Calculated properties

HfTaCAs (space group P63mc) by r2SCAN → intraband plasma frequency 2.81 eV, rms electron group velocity at E_F 5.49 ×10⁵ m/s, ρ·λ 39.7 ×10⁻¹⁶ Ω m², lowest plasma frequency ω_p 2.71 eV, largest principal value of ω_p 2.86 eV, ρλ along the most favorable axis 37.6 ×10⁻¹⁶ Ω m²
Sc3Pd12Bi (space group P4/mmm) by r2SCAN → intraband plasma frequency 3.08 eV, rms electron group velocity at E_F 3.93 ×10⁵ m/s, ρ·λ 23.9 ×10⁻¹⁶ Ω m², lowest plasma frequency ω_p 2.54 eV, largest principal value of ω_p 3.32 eV, ρλ along the most favorable axis 21.7 ×10⁻¹⁶ Ω m²
Ta-Al compound TaAl10 (space group Fd-3m) by r2SCAN → intraband plasma frequency 2.60 eV, rms electron group velocity at E_F 3.47 ×10⁵ m/s, ρ·λ 29.1 ×10⁻¹⁶ Ω m²
Sc-Pd-Au-Zn compound Sc4PdAu2Zn (space group R-3m) by r2SCAN → intraband plasma frequency 4.29 eV, rms electron group velocity at E_F 4.70 ×10⁵ m/s, ρ·λ 13.0 ×10⁻¹⁶ Ω m², lowest plasma frequency ω_p 3.83 eV, largest principal value of ω_p 4.51 eV, ρλ along the most favorable axis 12.0 ×10⁻¹⁶ Ω m²
HoRu2Si2 (space group I4/mmm) by r2SCAN → intraband plasma frequency 4.79 eV, rms electron group velocity at E_F 5.95 ×10⁵ m/s, ρ·λ 13.2 ×10⁻¹⁶ Ω m², lowest plasma frequency ω_p 4.31 eV, largest principal value of ω_p 5.63 eV, ρλ along the most favorable axis 9.77 ×10⁻¹⁶ Ω m²
Ba2Ir3InSn4 (space group P-4m2) by r2SCAN → intraband plasma frequency 3.67 eV, rms electron group velocity at E_F 4.31 ×10⁵ m/s, ρ·λ 16.9 ×10⁻¹⁶ Ω m², lowest plasma frequency ω_p 2.15 eV, largest principal value of ω_p 4.23 eV, ρλ along the most favorable axis 13.1 ×10⁻¹⁶ Ω m²
V-Ru-Ir-Pt compound VRuIrPt (space group Pmmm) by r2SCAN → intraband plasma frequency 5.48 eV, rms electron group velocity at E_F 6.18 ×10⁵ m/s, ρ·λ 10.9 ×10⁻¹⁶ Ω m², lowest plasma frequency ω_p 5.11 eV, largest principal value of ω_p 5.89 eV, ρλ along the most favorable axis 9.56 ×10⁻¹⁶ Ω m²
Ta-Nb-V compound Ta2Nb6V (space group P-1) by r2SCAN → intraband plasma frequency 4.61 eV, rms electron group velocity at E_F 3.38 ×10⁵ m/s, ρ·λ 8.55 ×10⁻¹⁶ Ω m², lowest plasma frequency ω_p 4.42 eV, largest principal value of ω_p 4.72 eV, ρλ along the most favorable axis 8.08 ×10⁻¹⁶ Ω m²
SrLa2In6 (space group P6/mmm) by r2SCAN → intraband plasma frequency 3.97 eV, rms electron group velocity at E_F 5.72 ×10⁵ m/s, ρ·λ 18.8 ×10⁻¹⁶ Ω m², lowest plasma frequency ω_p 3.63 eV, largest principal value of ω_p 4.57 eV, ρλ along the most favorable axis 13.7 ×10⁻¹⁶ Ω m²
niobium iron silicide Nb4FeSi3 (space group I4/mcm) by r2SCAN → intraband plasma frequency 2.22 eV, rms electron group velocity at E_F 2.87 ×10⁵ m/s, ρ·λ 31.3 ×10⁻¹⁶ Ω m², lowest plasma frequency ω_p 2.14 eV, largest principal value of ω_p 2.39 eV, ρλ along the most favorable axis 24.4 ×10⁻¹⁶ Ω m²
Sr-Ag-Zn compound SrAgZn2 (space group R3m) by r2SCAN → intraband plasma frequency 6.08 eV, rms electron group velocity at E_F 8.28 ×10⁵ m/s, ρ·λ 12.1 ×10⁻¹⁶ Ω m², lowest plasma frequency ω_p 3.44 eV, largest principal value of ω_p 7.04 eV, ρλ along the most favorable axis 9.38 ×10⁻¹⁶ Ω m²
lanthanum platinum silver antimonide La2Pt4AgSb3 (space group P-4m2) by r2SCAN → intraband plasma frequency 3.57 eV, rms electron group velocity at E_F 5.34 ×10⁵ m/s, ρ·λ 22.3 ×10⁻¹⁶ Ω m², lowest plasma frequency ω_p 2.17 eV, largest principal value of ω_p 4.10 eV, ρλ along the most favorable axis 17.1 ×10⁻¹⁶ Ω m²
titanium gold tin nitride Ti4AuSnN2 (space group P-6m2) by r2SCAN → intraband plasma frequency 3.22 eV, rms electron group velocity at E_F 3.52 ×10⁵ m/s, ρ·λ 18.8 ×10⁻¹⁶ Ω m², lowest plasma frequency ω_p 1.61 eV, largest principal value of ω_p 3.77 eV, ρλ along the most favorable axis 14.0 ×10⁻¹⁶ Ω m²
Hf-Nb-Zn compound Hf2NbZn (space group P4/mmm) by r2SCAN → intraband plasma frequency 5.09 eV, rms electron group velocity at E_F 4.24 ×10⁵ m/s, ρ·λ 8.60 ×10⁻¹⁶ Ω m², lowest plasma frequency ω_p 3.63 eV, largest principal value of ω_p 5.69 eV, ρλ along the most favorable axis 6.96 ×10⁻¹⁶ Ω m²
Rb3K2IrO6 (space group C2/m) by r2SCAN → intraband plasma frequency 0.83 eV, rms electron group velocity at E_F 0.86 ×10⁵ m/s, ρ·λ 66.7 ×10⁻¹⁶ Ω m², lowest plasma frequency ω_p 0.35 eV, largest principal value of ω_p 1.19 eV, ρλ along the most favorable axis 36.3 ×10⁻¹⁶ Ω m²
HfVB2 (space group Amm2) by r2SCAN → intraband plasma frequency 3.52 eV, rms electron group velocity at E_F 3.80 ×10⁵ m/s, ρ·λ 15.5 ×10⁻¹⁶ Ω m², lowest plasma frequency ω_p 2.62 eV, largest principal value of ω_p 4.77 eV, ρλ along the most favorable axis 8.93 ×10⁻¹⁶ Ω m²
In6IrSe2S (space group P1) by r2SCAN+rVV10 → intraband plasma frequency 1.78 eV, rms electron group velocity at E_F 3.57 ×10⁵ m/s, ρ·λ 61.1 ×10⁻¹⁶ Ω m², lowest plasma frequency ω_p 1.09 eV, largest principal value of ω_p 2.57 eV, ρλ along the most favorable axis 33.3 ×10⁻¹⁶ Ω m²
Ca-Cu-Ga compound Ca2CuGa7 (space group P-4m2) by r2SCAN → intraband plasma frequency 4.91 eV, rms electron group velocity at E_F 8.88 ×10⁵ m/s, ρ·λ 18.9 ×10⁻¹⁶ Ω m², lowest plasma frequency ω_p 2.29 eV, largest principal value of ω_p 5.79 eV, ρλ along the most favorable axis 13.9 ×10⁻¹⁶ Ω m²
Zr5RuSb3 (space group P63/mcm) by r2SCAN → intraband plasma frequency 2.50 eV, rms electron group velocity at E_F 2.32 ×10⁵ m/s, ρ·λ 20.4 ×10⁻¹⁶ Ω m², lowest plasma frequency ω_p 2.11 eV, largest principal value of ω_p 3.14 eV, ρλ along the most favorable axis 14.0 ×10⁻¹⁶ Ω m²
La4SnGeTe2 (space group P2/m) by r2SCAN+rVV10 → intraband plasma frequency 1.08 eV, rms electron group velocity at E_F 3.57 ×10⁵ m/s, ρ·λ 163 ×10⁻¹⁶ Ω m², lowest plasma frequency ω_p 0.98 eV, largest principal value of ω_p 1.20 eV, ρλ along the most favorable axis 144 ×10⁻¹⁶ Ω m²
magnesium zirconium niobium nitride Mg2ZrNbN4 (space group P2/m) by r2SCAN → intraband plasma frequency 3.99 eV, rms electron group velocity at E_F 5.48 ×10⁵ m/s, ρ·λ 17.4 ×10⁻¹⁶ Ω m², lowest plasma frequency ω_p 2.96 eV, largest principal value of ω_p 4.80 eV, ρλ along the most favorable axis 12.2 ×10⁻¹⁶ Ω m²
Hf-Zr-Cu compound HfZrCu6 (space group R-3) by r2SCAN → intraband plasma frequency 3.75 eV, rms electron group velocity at E_F 3.29 ×10⁵ m/s, ρ·λ 13.2 ×10⁻¹⁶ Ω m², lowest plasma frequency ω_p 3.51 eV, largest principal value of ω_p 4.18 eV, ρλ along the most favorable axis 11.1 ×10⁻¹⁶ Ω m²
palladium gold boride Pd8Au2B (space group Imm2) by r2SCAN → intraband plasma frequency 4.06 eV, rms electron group velocity at E_F 3.90 ×10⁵ m/s, ρ·λ 13.5 ×10⁻¹⁶ Ω m², lowest plasma frequency ω_p 3.33 eV, largest principal value of ω_p 4.84 eV, ρλ along the most favorable axis 9.38 ×10⁻¹⁶ Ω m²
yttrium nickel silver silicide Y2Ni3AgSi4 (space group P-4m2) by r2SCAN → intraband plasma frequency 4.96 eV, rms electron group velocity at E_F 6.35 ×10⁵ m/s, ρ·λ 12.9 ×10⁻¹⁶ Ω m², lowest plasma frequency ω_p 3.99 eV, largest principal value of ω_p 5.38 eV, ρλ along the most favorable axis 10.8 ×10⁻¹⁶ Ω m²